Within HSE06, Sn2Pb2In4Rb3K in I4mm, tetragonal is found to have a unit cell volume of 873.3 Å³ and a number of atoms in the cell of 24.
Within rSCAN, Co3VS4 in P-43m, cubic is found to have a unit cell volume of 132.3 Å³, a number of atoms in the cell of 8 and a volume per atom of 16.54 Å³.
CuAu-ordered GaInP2 in P-4m2, tetragonal was studied in GGA-PBEsol, where its unit cell volume equals 90.53 Å³ and its number of formula units Z equals 1.
Within GGA-PBEsol, Nb5W4Mo in P4/mmm is found to have a unit cell volume (10 atoms) of 164.5 Å³.
RuMo15 in Pm-3m, cubic was studied in PET-OMat-S (machine-learned potential), where its unit cell volume equals 250.9 Å³, its number of formula units Z equals 1 and its volume per atom equals 15.68 Å³.
Al2CoGd in Cmmm, orthorhombic was studied in MACE-MPA-0 (machine-learned potential), where its unit cell volume equals 295.8 Å³ and its number of atoms in the cell equals 16.
Ca4AuZn in P4/mmm was studied in SG4, where its unit cell volume (6 atoms) equals 174.0 Å³.
Within GGA-PBEsol, TaSi in Cmmm, orthorhombic is found to have a unit cell volume (4 atoms) of 61.60 Å³.
Within GGA-PBEsol, AgAuEu in C2/m, monoclinic is found to have a unit cell volume (Z = 4) of 270.6 Å³.
Within GGA-PBE, Heusler LiPd2Ge in Fm-3m is found to have a unit cell volume of 225.0 Å³, a number of formula units Z of 4 and a volume per atom of 14.06 Å³.
Within BLYP, c-silicon is found to have a unit cell volume of 169.6 Å³ and a number of atoms in the cell of 8.
Within HSE06, PtPdCu6 in P4/mmm is found to have a unit cell volume of 102.4 Å³ and a number of atoms in the cell of 8.
Within r²SCAN, Ag5SmSb2 in P4/nmm, tetragonal is found to have a unit cell volume of 341.0 Å³ and a number of formula units Z of 2.
AuLuBaSe3 in Cmcm, orthorhombic was studied in rev-vdW-DF2, where its unit cell volume equals 620.9 Å³ and its number of atoms in the cell equals 24.
Within r²SCAN, Cu2GaS3 in Cc is found to have a unit cell volume (Z = 4) of 436.6 Å³.
SnTi5 in Cmmm, orthorhombic was studied in PET-OMAD-S (machine-learned potential) (remark: doubtful: it relaxed to a cell whose proportions differ from the given one's by over 8%), where its unit cell volume equals 206.8 Å³, its number of atoms in the cell equals 12 and its volume per atom equals 17.24 Å³.